Pb2UO5 (C2/c, monoclinic), temperature: 300 / r2SCAN meta-GGA / relative weight of four-phonon processes in the scattering of heat-conducting phonons at 300 K (r2SCAN Boltzmann transport): 12 % / Λ at κ_cum/κL = 0.5 (r2SCAN phonon BTE, 300 K): 4.9 nm
K3Ba2Bi3 (I-42m), temperature: 300 / r2SCAN+rVV10 / relative weight of four-phonon processes in the scattering of heat-conducting phonons at 300 K (r2SCAN Boltzmann transport): 23 % / Λ at κ_cum/κL = 0.5 (r2SCAN phonon BTE, 300 K): 19.2 nm
LiCdScF6 (P-31c, trigonal), temperature: 300 / r2SCAN meta-GGA / relative weight of four-phonon processes in the scattering of heat-conducting phonons at 300 K (r2SCAN Boltzmann transport): 11 % / Λ at κ_cum/κL = 0.5 (r2SCAN phonon BTE, 300 K): 8.3 nm
Tl2Cu2Hf3Se8 (C2/m, monoclinic) / r2SCAN+rVV10 / relative weight of four-phonon processes in the scattering of heat-conducting phonons at 300 K (r2SCAN Boltzmann transport): 17 % / maximum directional lattice thermal conductivity at 300 K from the Boltzmann transport equation with r2SCAN: 2.07 W m-1 K-1
AcPO4 (P6222), temperature: 300 / r2SCAN meta-GGA / relative weight of four-phonon processes in the scattering of heat-conducting phonons at 300 K (r2SCAN Boltzmann transport): 12 % / Λ at κ_cum/κL = 0.5 (r2SCAN phonon BTE, 300 K): 34.0 nm